Simulation summary

| Compound | Space group | Functional | Plasma energy [eV] | Fermi-surface rms average of v_F [×10⁵ m/s] | λ × ρ_0 [×10⁻¹⁶ Ω m²] | Smallest intraband plasma frequency [eV] | Maximum plasma energy ħω_p [eV] | Resistivity × MFP along the best axis [×10⁻¹⁶ Ω m²] |
|---|---|---|---|---|---|---|---|---|
| Ag2 S6 Ta3 Te1 | Amm2 | DFT (r2SCAN) | 2.16 | 3.43 | 37.7 | 1.77 | 2.33 | 32.8 |